[r²SCAN] FeCoGe4 (110) (Cmmm), terminated by half a plane of Co over Ge: vacuum work function = 4.02 eV
[r²SCAN] CaAg2Ga (301) (Pnma): vacuum work function = 3.67 eV
[r²SCAN] Nb2V3Cr (10-11) (R-3m), terminated by V2Cr over Nb: vacuum work function = 4.64 eV
[WC] Pt2Cu3 (110) (P42/m), 8.2 Å thick film: vacuum work function = 4.91 eV
[GGA-PBEsol] TaNbNi (110) (Fmmm), 8.4 Å thick film: vacuum work function = 4.28 eV
[DFT-LDA] Sc3SiSe (001) (P21/m), 15.1 Å thick film: vacuum work function = 3.41 eV
[GGA-PBEsol] La3NiSi3 (010) (Imm2), 4.3 Å thick film: vacuum work function = 2.88 eV
[GGA-PBEsol] Hf2CSi (P63/mmc), (11-20) surface, 8.1 Å film: vacuum work function = 3.47 eV
[r2SCAN+SOC] Zr2TiAl3 (10-10) (P63/mmc), 9.3 Å thick film: vacuum work function = 3.86 eV
[r²SCAN] Ta6InSb (Pm-3), (201) surface: vacuum work function = 4.33 eV
[r²SCAN] LaPd6Ga4 (10-10) (P-6m2), terminated by half a plane of La over Pd: vacuum work function = 3.67 eV
[r²SCAN] YAg2Ga (001) (Pmma): vacuum work function = 4.04 eV